CaRu2C2 (C2/m) was studied in r²SCAN, where its total magnetic moment equals 0.00 μB per formula unit.
monoclinic SrSO₄ (P2₁/c, #14) was studied in r²SCAN, where its net magnetic moment equals 0.00 μB/formula unit.
tetragonal CrAuPd₆ (P4/mmm, #123) was studied in HSE (remark: not the ground state), where its total spin moment per formula unit equals 2.42 μB.
WFeB2 (Pmc21) was studied in r²SCAN (remark: the magnetic order is undecided), where its net moment per formula unit equals 2.03 μB.
Within r²SCAN, tetragonal CaAu₅Al (I-4m2, #119) is found to have a net magnetic moment of 0.00 μB per formula unit.
Within r2SCAN+rVV10, tetragonal PbBi₂O₄ (I4/mmm, #139) is found to have a magnetic moment per formula unit of 0.00 μB.
tetragonal Ta₄VFe₅ (P4/mmm, #123) was studied in GGA-PBEsol (remark: another spin order may be lower), where its total magnetic moment equals 4.45 μB/formula unit.
Ca5Fe2As6 (Pbam) was studied in GGA-PBE, where its magnetic moment equals 0.00 μB/formula unit.